| Crystal | Space group | Case | Theory | Result |
|---|---|---|---|---|
| Cu₂TiF₈ | C2/m | - | r²SCAN+rVV10 | E_form -2.60 eV/atom |
| Li₃Sn₂ | P2₁/m | - | r2SCAN | PDOS(EF) of tin 5s orbitals per eV per atom of Sn 0.046; PDOS(EF) of tin 5p orbitals per eV per atom of Sn 0.32 |
| PdS(110)/Li₂AgSb(110) | - | - | r²SCAN+rVV10 with HSE06 band edges | Ev(PdS) - Ev(Li₂AgSb) -1.25 eV; Ec(PdS) - Ec(Li₂AgSb) -1.04 eV |
| Ra₄NiRe₂O₁₂ | R3̄m | - | r²SCAN+U | E_form -2.48 eV/atom |
| Ti₃OsIr | I4mm | double counting: fixed, bands: r2scan, kelvin: 600 | r²SCAN+DMFT at 600 K with a fixed double counting, paramagnetic | paramagnetic DMFT band gap 0.0 eV; DFT+DMFT mass enhancement factor 1.09; Sommerfeld parameter γ per f.u. in dynamical mean-field theory (DMFT) 4.3 mJ/(mol K²); largest long-lived local moment of the paramagnet along a single axis from dynamical mean-field theory 0.07 Bohr magnetons; maximum root-mean-square z component of the instantaneous local moment in DMFT 1.59 Bohr magnetons |
| MnTi₂NbO₈ | Cmmm | - | r²SCAN+U | absolute value of eQV_zz/h at the titanium nucleus 20.5 MHz; Ti NQR frequency ν_NQR (highest line) 4.04 MHz; zz component of the Nb electric-field-gradient tensor in its principal axis system -8.00 ×10²¹ V/m²; ηQ(Nb) 0.03; absolute value of eQV_zz/h at the niobium nucleus 61.9 MHz; Nb NQR frequency ν_NQR (highest line) 10.3 MHz |
| Rb₃Mn₂SnCl₉ | P3̄m1 | - | r²SCAN+U+rVV10 | zz component of the Mn electric-field-gradient tensor in its principal axis system 0.164 ×10²¹ V/m²; ηQ(Mn) 0.00; absolute value of eQV_zz/h at the manganese nucleus 1.31 MHz; Mn NQR frequency ν_NQR (highest line) 0.392 MHz; zz component of the Sn electric-field-gradient tensor in its principal axis system -0.86 ×10²¹ V/m²; ηQ(Sn) 0.00 |
| Mg2ZnNpO6 | R3 | - | r²SCAN+U | magnetization 0.10 T |